Computed values

According to DFT (r2SCAN), SrOs4B4 (space group P42/n) has a conventional cell volume (18 atoms) of 231.8 Å³ and a volume per atom of 12.88 Å³.
According to DFT (r2SCAN), SrAu4Sn intermetallic (space group F-43m) has a conventional cell volume of 516.1 Å³, a number of formula units Z of 4 and a volume per atom of 21.51 Å³.
At the DFT (r2SCAN) level, Ni2ZrSn (space group Fm-3m) shows a conventional cell volume of 245.8 Å³, a number of atoms in the cell of 16 and a volume per atom of 15.36 Å³.
At the DFT (r2SCAN) level, AuZnH2 (gold zinc hydride) (space group P4/mmm) shows a conventional cell volume of 50.56 Å³ and a number of atoms in the cell of 4.
At the DFT (r2SCAN) level, Ca2AgAuSb2 (space group Pmc21) shows a conventional cell volume of 300.8 Å³ and a number of formula units Z of 2.
According to DFT (r2SCAN), PbAl2O4 (lead aluminum oxide) (space group P21/m) has a conventional cell volume of 162.7 Å³ and a number of atoms in the cell of 14.
According to DFT (r2SCAN), Ti6P2O (space group C2/m) has a conventional cell volume of 248.0 Å³ and a number of formula units Z of 2.
At the DFT (PBEsol) level, defect chalcopyrite CdGa2Se4 shows a conventional cell volume of 353.8 Å³ and a number of formula units Z of 2.
At the DFT (r2SCAN) level, Li2Ag7Ga3 intermetallic (space group I4/mmm) shows a conventional cell volume of 385.4 Å³ and a number of atoms in the cell of 24.
At the DFT (PBEsol) level, Mg3La2LuN3O3 (space group C2/m) shows a conventional cell volume of 337.3 Å³ and a number of atoms in the cell of 24.
According to DFT (PBEsol), Zr2Nb2Zn intermetallic (space group I4/mmm) has a conventional cell volume (Z = 2) of 185.9 Å³.
At the DFT (r2SCAN) level, Hg3S2Se (space group P3m1) shows a conventional cell volume of 163.1 Å³ and a number of atoms in the cell of 6.
According to PET-OMAD-S (machine-learned potential), SnSi2 (tin silicide) (space group Fm-3m) has a conventional cell volume (12 atoms) of 269.2 Å³ and a volume per atom of 22.44 Å³.
At the DFT (LDA) level, ordered In0.8Al0.2As (space group R3m) shows a conventional cell volume (hexagonal axes, 30 atoms) of 802.0 Å³.
According to r2SCAN+rVV10, Zn4PF5 (space group P21) has a conventional cell volume of 1050 Å³ and a number of formula units Z of 8.
According to DFT (PBEsol), wurtzite InAs (space group P63mc) has a conventional cell volume of 112.8 Å³ and a number of formula units Z of 2.
At the DFT (r2SCAN) level, Co2UN2 (space group P21/c) shows a conventional cell volume (80 atoms) of 933.6 Å³ and a volume per atom of 11.67 Å³.
According to MACE-MPA-0 (machine-learned potential), Mn2Pt6Ni intermetallic (space group Fmmm) (remark: not the ground state) has a conventional cell volume of 533.7 Å³, a number of formula units Z of 4 and a volume per atom of 14.82 Å³.
At the MACE-MPA-0 (machine-learned potential) level, MgHgO2 (magnesium mercury oxide) (space group P-4m2) shows a conventional cell volume of 60.03 Å³ and a number of formula units Z of 1.
According to rev-vdW-DF2, Zn6S5Se (space group P31m) has a conventional cell volume of 246.9 Å³, a number of atoms in the cell of 12 and a volume per atom of 20.57 Å³.
At the DFT (r2SCAN) level, AgF2 (space group Pna21) shows a conventional cell volume of 169.4 Å³ and a number of formula units Z of 4.
At the LAK level, zinc-blende AlAs (space group F-43m) shows a conventional cell volume of 188.3 Å³, a number of atoms in the cell of 8 and a volume per atom of 23.54 Å³.
At the DFT (PBE) level, CuIr intermetallic (space group P4/mmm) shows a conventional cell volume (Z = 1) of 26.88 Å³ and a volume per atom of 13.44 Å³.
At the HSE06+D3(BJ) level, HgAsP (space group P3m1) shows a conventional cell volume (3 atoms) of 70.80 Å³.
According to DFT (PBEsol), HfTaCS (space group P-6m2) has a conventional cell volume of 110.5 Å³ and a number of formula units Z of 2.
According to r2SCAN+rVV10, Ba2As (barium arsenide) (space group R3m) has a conventional cell volume (hexagonal axes) of 446.8 Å³ and a number of formula units Z of 3.
At the DFT (PBEsol) level, Hf4AlP (hafnium aluminum phosphide) (space group I422) shows a conventional cell volume of 220.0 Å³ and a number of formula units Z of 2.
According to DFT (PBE), hcp Lu has a conventional cell volume (2 atoms) of 58.29 Å³.
According to DFT (r2SCAN), CuMnGaS3 (copper manganese gallium sulfide) (space group Cm) has a conventional cell volume (Z = 2) of 234.1 Å³ and a volume per atom of 19.51 Å³.
At the DFT (PBEsol) level, HfZr2Ni3Al3 intermetallic (space group Amm2) shows a conventional cell volume of 278.2 Å³ and a number of formula units Z of 2.
According to DFT (PBEsol), Fe5Pt2Ni5 (space group C2/m) has a conventional cell volume of 279.2 Å³ and a number of atoms in the cell of 24.
At the DFT (LDA) level, ordered Zr0.5Ti0.5Si (space group Pmmm) shows a conventional cell volume (4 atoms) of 61.76 Å³ and a volume per atom of 15.44 Å³.